Calculated properties

At the PBEsol level, double perovskite Cs₂CuBiCl₆ shows a unit-cell volume of 1113 Å³, a number of atoms in the cell of 40 and a volume per atom of 27.83 Å³.
According to MACE-MPA-0 (machine-learned potential), NbTiGe [I4/mmm] has a volume of the conventional unit cell (12 atoms) of 196.8 Å³.
At the PBE level, CoAgAlSb [Pmn21] shows a cell volume V (Z = 2) of 137.7 Å³.
According to PBEsol, Hf₄CuGaC₂ [P6̄m2] has a unit cell volume (8 atoms) of 123.6 Å³ and a volume per atom of 15.46 Å³.
According to LDA, SnPbGe₂ [P4̄m2] has a volume of the unit cell of 113.0 Å³, a number of formula units Z of 1 and a volume per atom of 28.25 Å³.
At the PBEsol level, C14 MgZn₂ shows a conventional cell volume of 189.6 Å³ and a number of atoms in the cell of 12.
At the PBEsol level, PtPd₄Ag₃Au [Imm2] shows a unit cell volume of 278.1 Å³ and a number of atoms in the cell of 18.
At the SevenNet-l3i5 (machine-learned potential) level, NaAuF₄ (sodium tetrafluoroaurate) [C2/m] shows a unit cell volume (12 atoms) of 197.6 Å³ and a volume per atom of 16.47 Å³.